| formula | symmetry | theory | result |
|---|---|---|---|
| FeBi₂O₆ | C2 | r2SCAN meta-GGA | site magnetic moment (max.) 2.92 μ_B; volume magnetization μ_0M 0.00 T; min(E_non-FM) − E_FM -35.1 meV per magnetic atom |
| Al₄NiCo₂ | P4/mmm | r2SCAN meta-GGA | site magnetic moment (max.) 0.82 μ_B; volume magnetization μ_0M 0.00 T; Fermi-level spin polarization magnitude 0.00 %; min(E_non-FM) − E_FM -11 meV per magnetic atom |